| crystal | space group | theory | result |
|---|---|---|---|
| MgGa2S4 | P-3m1 | r²SCAN+rVV10 | calculated density 3.36 g/cc; cohesive energy 3.96 eV/atom |
| SrYIr4 | F-43m | r2SCAN meta-GGA | calculated density 14.23 g/cc; cohesive energy 6.32 eV/atom; DOS at the Fermi level 0.96 per eV per atom |